Computed values

At the r²SCAN level, Ca6Si2O in Fm-3m shows a modulus of elasticity in shear of 42.8 GPa, a Young's modulus E of 98.8 GPa, a Poisson's ratio of 0.15, a density ρ of 2.39 g/cm^3, an inverse volume compressibility of 47.5 GPa and an AU of 0.02.